Simulation summary

formula, symmetry, theory, remark, ΔH_mix relative to Pb2ZrTiO6 (P4mm) and Sr2ZrTiO6 (P4mm) [meV/atom]
SrPbZrTiO6, Pmm2, RPBE, doubtful: it includes the strain energy of another functional's geometry, 1.457